Calculated properties

hexagonal Rb<sub>3</sub>BO<sub>3</sub> [P-62m, hexagonal] | rev-vdW-DF2 | unit cell volume 385.1 Å³ | number of formula units Z 1 | volume per atom 55.02 Å³
cubic MnTiF<sub>6</sub> [Fm-3m, cubic] | PET-OMat-S (machine-learned potential) | unit cell volume (32 atoms) 518.5 Å³
C15 LaOs<sub>2</sub> | MACE-MPA-0 (machine-learned potential) | unit cell volume 465.1 Å³ | number of atoms in the cell 24 | volume per atom 19.38 Å³
BaCaGe [Pnma] | WC | unit cell volume 389.3 Å³ | number of atoms in the cell 12